Simulation summary

compound  method  remark  vibrational entropy (300 K) [k_B per atom]  ZPVE [meV per atom]
amorphous Si:H (11 at.% H, mass density 2.263 g cm⁻³)  r2SCAN+rVV10  a learned potential made the glass  2.29  75.2
amorphous In₁₈.₉Ga₁₁.₅Zn₈.₂Zr₂.₅O₅₈.₈  r2SCAN+rVV10  a learned potential made the glass  2.62  62.8
amorphous Ge25Sb14Ga6Se55  r2SCAN+rVV10  a learned potential made the glass  4.97  25.4
amorphous Sb35Ge26Se39  r2SCAN+rVV10  a learned potential made the glass  5.14  23.9
amorphous Si81B19 oxynitride with 68% N  r2SCAN+rVV10  a learned potential made the glass  1.27  115
amorphous Al₃₆Hf₇.₄O₃₂.₃N₂₄.₃  r2SCAN+rVV10  a learned potential made the glass  1.68  88.1
amorphous Si71Ca19B10 oxynitride with 71% N  r2SCAN+rVV10  a learned potential made the glass  1.50  104
amorphous Si61Mg39 oxide  r2SCAN+rVV10  a learned potential made the glass  1.78  94.6
amorphous Hf₂₀.₂Zr₉.₉Al₄.₉Ba₃O₄₄.₆N₁₇.₃  r2SCAN+rVV10  a learned potential made the glass  2.42  68.7
amorphous Ta62Nb24La14 oxide  r2SCAN+rVV10  a learned potential made the glass  2.51  69.7
tungsten-yttrium glass (69 at.% W and 31 at.% Y)  r2SCAN meta-GGA  a learned potential made the glass  4.85  23.4
amorphous Si₂₇.₇Al₁₄.₃O₂₀.₃N₃₇.₇  r2SCAN+rVV10  a learned potential made the glass  1.36  105
amorphous Y72Al15Hf13 oxide  r2SCAN+rVV10  a learned potential made the glass  2.43  64.5
cobalt-iron-boron-phosphorus glass (42 at.% Co, 39 at.% Fe, 10 at.% B and 9 at.% P)  r2SCAN meta-GGA  a learned potential made the glass  3.22  44.0
amorphous (SnO2)0.66(SiO2)0.2(MgO)0.14  r2SCAN+rVV10  a learned potential made the glass  2.18  76.6
amorphous Hf60Al16Zr16Ta8 oxide  r2SCAN+rVV10  a learned potential made the glass  2.30  71.3